{"formula": "Zn0.629Sn0.371Se", "sg": "F-43m", "case": "random alloy", "xc": "DFT (r2SCAN)", "remark": "The cell didn't keep the structure that is given, since its atoms moved up to 2.2 Å from their sites, so its values are those of a distorted form", "mean lengths of the given structures bonds (Zn–Se) [Å]": 2.48, "mean lengths of the given structures bonds (Sn–Se) [Å]": 2.96}